r2SCAN meta-GGA run on Sr2Na4SiP4 (space group Cc, No. 9) finished: electron effective mass m* = 0.34 mₑ
DFT-LDA run on C22H14N2 (space group P2_1/c, No. 14), at 2 GPa finished: electron effective mass m* = 1.30 mₑ
r2SCAN meta-GGA run on FeSi-type RuSi (space group P2_13, No. 198) finished: shear modulus = 114 GPa, elastic modulus (E) = 292 GPa, Poisson's ratio = 0.28, crystal density = 8.24 g/cm³, bulk modulus −V(∂P/∂V) = 223 GPa, universal anisotropy = 0.55 [experimental value: density = 8.25 g/cm³ (FeSi type)]
r²SCAN shifted to the HSE06 gap + spin-orbit coupling run on PbRb2P4O12 (space group I-4, No. 82) finished: static refractive index n(0) = 1.63, clamped-ion dielectric permittivity ε(∞) = 2.67, refractive index at 589 nm = 1.65, optical birefringence (λ → ∞) = 0.022, refractive-index anisotropy at 589 nm = 0.024, Abbe value = 50
r²SCAN+rVV10 shifted to the HSE06 gap run on C11H13BrO3 (space group C2, No. 5) finished: n (λ = 589 nm, E at 43° to a) = 1.58, refractive index n along [010] at λ = 589 nm = 1.73, n (λ = 589 nm, E at 10° to c) = 1.86
r2SCAN meta-GGA run on AgZrO5P (space group C2/c, No. 15) finished: shear modulus = 32.6 GPa, elastic modulus (E) = 87.7 GPa, Poisson's ratio = 0.35, crystal density = 4.84 g/cm³, bulk modulus −V(∂P/∂V) = 81.6 GPa, universal anisotropy = 5.6
DFT (PBEsol) run on ordered Mg0.5Zn0.5S0.5Se0.5 (space group P-4m2, No. 115), +3% biaxial strain in the (001) plane finished: lowest zone-center optical phonon frequency (negative if imaginary) = 55.44 cm^-1, one-third of the trace of the high-frequency dielectric tensor = 5.560, directionally averaged long-wavelength refractive index = 2.358, birefringence n_∥ − n_⊥ relative to the optic axis = -0.068
HSE12 run on kotulskite (PdTe) (space group P63/mmc), +2.4% uniaxial strain along [1-100] finished: lowest zone-center optical phonon frequency (negative if imaginary) = 66.50 cm^-1